When OsSiS (Pmn21) is calculated with HSE06, the M_tot is 0.00 μB per formula unit.

We ran r2SCAN on PdCo2GeSi2 (P4/mmm) (remark: another spin order may be lower) and found that its net magnetic moment per f.u. is 1.52 Bohr magnetons.

When BiTiZr2 (I4/mcm) is calculated with r2SCAN, the net magnetic moment per f.u. is 0.00 Bohr magnetons.

We ran PBEsol on Ti3Fe2Co2Sn (R-3m) and found that its magnetic moment per formula unit is 2.0 μB.

When AlMn2B2 MAB phase is calculated with r2SCAN (remark: other calculations of this phase find no net moment), the magnetic moment is 0.94 μB/formula unit.

When VO2Cl (Ima2) is calculated with r²SCAN+U, the magnetic moment is 0.00 μB/formula unit.

When Mo3Ti2 (R-3m) is calculated with r2SCAN, the total spin moment is 0.00 μB/formula unit.

We ran WC on NbFeO4 (Cmcm) (remark: another spin order may be lower) and found that its net moment is 4.86 μB/formula unit.